EuGdAs (space group I4/mmm)
functional: r²SCAN
largest atomic magnetic moment: 7.54 μ_B
magnetization: 2.16 T
modulus of the electron spin polarization P(EF): 67 %
energy advantage of parallel spin alignment over the best alternative arrangement: 42.6 meV per magnetic atom